Calculated properties

We ran r2SCAN+rVV10 on C3H5CuIN3S (space group P2_1/c) and found that its conduction-band effective mass is 3.50 m0.
When Au4Bi4Cu (space group I-42m) (at p = 6 GPa) is calculated with r2SCAN, the lattice parameter a is 5.902 Å, the unit-cell edge length c is 11.72 Å, the D_calc is 13.72 g/cc, the average nearest-neighbor distance is 2.622 Å, the shortest center-to-vertex distance in the Cu coordination polyhedron is 2.542 Å and the maximum distance from Cu to its first-shell neighbors is 2.724 Å.
When Ge2HfTaZr2 (space group P4mm) is calculated with MS-B86bl, the mean atomic volume is 18.7 Å^3/atom.
We ran r2SCAN with HSE06 band edges on a Pr-on-Na antisite in NaO2Pr (space group I4_1/amd) (remark: further charges may be stable) and found that its unpaired electron count excluding 4f shells at charge +2 is 0.00 and its unpaired electron count excluding 4f shells at charge +1 is 1.
We ran r2SCAN on Ga3IrTi2 (space group P6_3/mmc) and found that its bulk modulus B0 is 142 GPa.
When SnO2–Ga2O3–In2O3 glass (60.1 mol% SnO2, 25.2 mol% Ga2O3, 14.7 mol% In2O3) is calculated with r2SCAN+rVV10 (remark: a learned potential made the glass), the electronic dielectric constant is 4.11 and the static dielectric constant is 14.3.
When GaZr (space group Cmcm) is calculated with r2SCAN, the unsigned quadrupole coupling constant (QCC) of Ga is 10.3 MHz and the highest zero-field quadrupole resonance frequency of the Ga nuclei is 5.88 MHz.
We ran MACE-MPA-0 (machine-learned potential) on LaO6Pb2Ta (space group C2/m) and found that its frequency of the lowest Γ-point optical mode (negative values denote imaginary frequencies) is -47.11 cm⁻¹.
When cubic GaN(110) with a D0a Cu3Al(100) overlayer is calculated with r2SCAN+rVV10, the d_min (film–substrate) is 1.87 Å and the dipole-induced potential shift at the interface is 0.10 eV.
When Fe4V15W (space group P4/mmm) is calculated with r2SCAN, the total spin magnetization with SOC is 0.93 μB per formula unit.
When ilmenite potassium metaantimonate (at a temperature of 600 K) is calculated with r2SCAN, the phonon frequency below which 50% of the heat is carried for a grain size of 100 nm is 72 cm⁻¹ and the phonon frequency below which 90% of the heat is carried for a grain size of 100 nm is 284 cm⁻¹.
We ran r2SCAN shifted to the HSE06 gap on BaO9Te4 (space group C2/c) and found that its index of refraction for b-polarized light (589 nm) is 2.02, its a-axis refractive index at 589 nm is 2.04 and its refractive index along c* at a wavelength of 589 nm is 2.18.
We ran r2SCAN+rVV10 on BrGdS (space group P2_1/c) and found that its energy above the convex hull is 0.0 meV/atom, its cohesive energy is 5.23 eV/atom and its D_calc is 5.68 g/cc. As measured, BrGdS (P21/c) has a density of 5.62 g/cm³ (monoclinic, X-ray density).
We ran r2SCAN+rVV10 on Ca3S7Sn2 (space group P6_3) (at a temperature of 300 K) and found that its median group velocity of heat-carrying phonons along the direction of lowest thermal conductivity is 1.7 km/s and its τ_median of heat carriers along the axis of smallest κ is 29 ps.
When Al8Co2Yb (space group Pbam) is calculated with r2SCAN, the Fermi-level DOS including spin-orbit effects is 0.36 per eV per atom.
When Pd2RhTe4 (space group C2/m) is calculated with r2SCAN, the EFG Vzz (Pd) is 1.44 ×10²¹ V/m², the palladium electric field gradient (EFG) asymmetry parameter is 0.14, the unsigned quadrupole coupling constant (QCC) of Pd is 23.0 MHz, the highest zero-field quadrupole resonance frequency of the Pd nuclei is 6.87 MHz, the EFG Vzz (Rh) is -1.85 ×10²¹ V/m² and the rhodium electric field gradient (EFG) asymmetry parameter is 0.80.
We ran HSE06 on Cl6CuRa2 (space group P2_1/c) and found that its calculated direct gap Eg^dir is 3.02 eV and its calculated energy gap including spin-orbit interaction is 2.90 eV.
We ran r2SCAN+rVV10 on In6Ge23Sb22Se49 glass (at.%) (remark: a learned potential made the glass; this method failed its lab check; its conductivities tend to be low) and found that its κAF(600 K) is 0.175 W/(m·K).
When Ag2CaZn9 (space group R-3m) is calculated with r2SCAN, the lightness (L*) is 84, the CIELAB red-green coordinate a* is 1, the color parameter b* is -3 and the metric chroma C*ab is 4.
We ran HSE06 on the vacancy–Be complex (V(As)–Be(Ga)) in zinc-blende gallium(III) arsenide (remark: the host may rearrange around Be_Ga–v_As(-2); v_As can rearrange into a lower defect) and found that its E_bind (energy cost of separating the pair) for Be(Ga)′ + V(As)′ → (Be(Ga)–V(As))′′ is -0.15 eV.
We ran HSE06 + spin-orbit coupling on conduction-band electrons in GaGeTe (gallium germanium telluride) (space group R-3m) and found that its thermoelectric power at 300 K and a carrier density of 1e+18 cm⁻³ is -480 μV/K, its thermoelectric power at 300 K and a carrier density of 1e+19 cm⁻³ is -285 μV/K, its thermoelectric power at 300 K and a carrier density of 1e+20 cm⁻³ is -114 μV/K and its thermoelectric power at 300 K and a carrier density of 1e+21 cm⁻³ is -22 μV/K.
When B4Rh3Sc (space group P6_3/m) is calculated with r2SCAN, the modulus of rigidity (G) is 113 GPa, the Young's modulus is 294 GPa, the Poisson ratio (ν) is 0.30, the D_calc is 7.83 g/cc, the bulk modulus is 239 GPa and the elastic anisotropy index Aᵁ is 0.06.
We ran r2SCAN on Sc2Mg3Au2Zn (space group P-4m2) and found that its E_f is -0.51 eV/atom.
When Cr2O8SbSc (space group Cm) is calculated with r2SCAN+U, the E_f is -2.12 eV/atom.